compound & symmetry & case & theory & remark & result & measured \\
\hline
Ba4CaAl5Sn & P-6m2 & - & DFT (r2SCAN) & - & stiffness coefficient c$_{11}$ 67.8 GPa; stiffness coefficient c$_{12}$ 13.0 GPa; stiffness coefficient c$_{13}$ 20.4 GPa; stiffness coefficient c$_{33}$ 64.7 GPa; stiffness coefficient c$_{44}$ 22.4 GPa & - \\
CsRh$_{2}$As$_{2}$ & I4/mmm, No. 139 & - & DFT (r2SCAN) & - & stiffness coefficient c$_{11}$ 117 GPa; stiffness coefficient c$_{12}$ 48.9 GPa; stiffness coefficient c$_{13}$ 26.8 GPa; stiffness coefficient c$_{33}$ 62.3 GPa; stiffness coefficient c$_{44}$ 26.2 GPa; stiffness coefficient c$_{66}$ 70.5 GPa & - \\
ferroelectric orthorhombic HfO$_{2}$ & - & Ti on the Hf site (TiHf) & PBE0 & the host may rearrange around Ti_Hf(+2) & (+1/+2) CTL above the VBM 0.81 eV & - \\
Rb2CaSn2Se4 & C2/m & - & DFT (r2SCAN) & - & computed E$_{g}$^dir 1.055 eV & - \\
YFeSi & Pnma, No. 62 & - & PET-OMat-S (machine-learned potential) & - & ΔH$_{f}$ -0.58 eV per atom & - \\
tetragonal TaAs (001)/tetragonal ZrO$_{2}$ (001) interface & - & - & r²SCAN+rVV10 & this method failed a lab check: work of separation & work of separation (WoS) 0.633 J m-2 & - \\
WFe4Pt5 & P4/mmm & neutral W vacancy, W-rich & DFT (r2SCAN) & - & energy of formation with atoms fixed at their unrelaxed positions 1.28 eV; change in total magnetization 0.0 μB & - \\
HfZrO$_{4}$ & Pc, No. 7 & Ti on the Hf site (TiHf), chemically ordered alloy & hybrid DFT (HSE06) & shallow levels aren't counted & lowest stable charge state q$_{min}$ -2 e & - \\
Mg$_{3}$Mo$_{2}$O$_{8}$(OH)$_{2}$ & P2$_{1}$/c, No. 14 & - & DFT (r2SCAN) & - & formation energy relative to the convex hull 0.0 meV/atom; cohesive energy per atom 5.23 eV per atom; crystal density 3.38 g/cm^3 & - \\
NbN2 & I4/mmm & - & DFT (r2SCAN) & - & volume per atom 11.7 A^3/atom & - \\
Ba$_{5}$Sb$_{4}$ & Cmce, No. 64 & - & r²SCAN with spin–orbit coupling & The undoped crystal's own electrons and holes change the coefficient by 10 μV/K or more up to 10¹⁹ per cm³ at 600 K and up to 10²⁰ at 900 K, and the second set's often at heavier doping and lower temperature too. Those values hang on the gap, and on giving electrons and holes the same relaxation time. r2SCAN usually makes a gap too narrow. HSE06 gives these bands a gap of 0.69 eV & intrinsic electrical conductivity divided by the relaxation time at 300 K 0.00075 ×10¹⁸ per Ω m s; intrinsic electrical conductivity divided by the relaxation time at 600 K 0.15 ×10¹⁸ per Ω m s; intrinsic electrical conductivity divided by the relaxation time at 900 K 0.88 ×10¹⁸ per Ω m s & - \\
Pb2SSeSnTe & Imm2, #44 & - & HLE17 & - & directional harmonic mean hole mass ⟨1/m$_{h}$*⟩⁻¹ 0.195 m₀ & - \\
TlMgSbBr$_{6}$ & P312, No. 149 & under 1 GPa pressure & DD-RSH-CAM & - & computed electronic band gap 3.92 eV & - \\
MgCr$_{2}$Se$_{4}$ & C2/m, No. 12 & - & DFT (r2SCAN) & - & computed electronic band gap 0.77 eV & - \\
KCdVCl$_{6}$ & Cc, No. 9 & - & hybrid DFT (HSE06) & - & magnitude of the largest V magnetic moment within atomic spheres 1.75 μB & - \\
hcp Dy & P63/mmc & - & optB86b-vdW & 4f moments left out & magnetic moment 0.00 Bohr magnetons per atom & saturation moment per atom = 10.33 μB \\
Ba$_{2}$CoSi & R3m, No. 160 & - & PET-OMat-S (machine-learned potential) & - & minimum optical phonon frequency ω$_{min}$ at the Γ point (imaginary modes negative) 44.00 1/cm & - \\
Ni$_{2}$PdTe$_{3}$ & P2$_{1}$/m, No. 11 & - & r²SCAN+rVV10 & - & interband contribution to ε$_{2}$ at 3 eV 6.3; interband contribution to ε$_{2}$ at 5 eV 6.3 & - \\
HfZr5N5 & C2/m & (001) surface, ending in half a plane of Zr over ZrN & DFT (r2SCAN) & - & shift of the outer Zr atoms toward the vacuum, relative to the slab midplane -0.16 Å & - \\
NbFeIrPt & I$\bar{4}$m2, No. 119 & - & DFT (r2SCAN) & - & reflectance (λ = 450 nm) 55 %; reflectance (λ = 550 nm) 57 %; reflectance (λ = 633 nm) 56 %; reflectance (λ = 650 nm) 56 % & - \\
CsNa$_{3}$Pa$_{4}$O$_{12}$ & Im$\bar{3}$, No. 204 & - & r²SCAN shifted to the HSE06 gap & - & RI (long-wavelength limit) 1.96; electronic contribution to the dielectric constant 3.85; refractive index at 589 nm 2.00; Abbe number V$_{d}$ 35; photon energy at which the direct absorption coefficient reaches 1 μm⁻¹ 5.37 eV; computed excess of the optical onset over the energy gap 0.38 eV & - \\
Ca$_{7}$Ru$_{2}$O$_{12}$ & R32, No. 155 & transition: Néel & HSE06 fit to orders, Monte Carlo & - & antiferromagnetic ordering temperature T_N by HSE06 total-energy mapping 35 K & - \\
monoclinic Ga$_{2}$O$_{3}$ & - & complex formed by Li on the Ga site and Be on the Ga site (LiGa–BeGa) & hybrid DFT (HSE06) & the host may rearrange around Be_Ga–Li_Ga(+2); the host may rearrange around Be_Ga–Li_Ga(+1) & (+1/+2) CTL above the VBM 0.46 eV; (+1/+2) CTL below the CBM 3.73 eV & - \\
InSe & Pnnm, No. 58 & - & DFT (LDA) & doubtful: it relaxed to a cell whose proportions differ from the given one's by over 8% & volume per atom 24.5 A^3/atom & - \\